{"compound": "Mg3CdHg2Te6", "space_group": "C2/m", "method": "hybrid DFT (HSE06)", "cell volume (Z = 2) [Å³]": 866.5}